First-principles data

Calculations on ordered Cs₀.₅Rb₁.₅S (Pmc2₁, no. 26) with r2SCAN+rVV10 yield a cell volume V of 422.9 Å³ and a number of atoms in the cell of 12. With r²SCAN, we obtain for ordered CdS₀.₈Se₀.₂ (Cm, no. 8) a unit cell volume of 520.7 Å³ and a number of atoms in the cell of 20. With r2SCAN+rVV10, we obtain for olivine-type Mg2SiS4 (Pnma) a volume of the conventional unit cell (28 atoms) of 554.1 Å³. With SevenNet-l3i5 (machine-learned potential), we obtain for Pb3ZrSn2O9 (Pmm2) a unit-cell volume of 219.0 Å³, a number of formula units Z of 1 and a volume per atom of 14.60 Å³.